First-principles data

WRu3N4 [Cmm2] by PBEsol → mass density 9.993 g/cc, mean nearest-neighbour distance 2.033 angstrom, lattice constant a 5.269 angstrom, lattice parameter b 5.385 angstrom, c-axis lattice parameter 6.360 angstrom, ⟨d⟩ from the Ru site to its 6 NNs 2.248 angstrom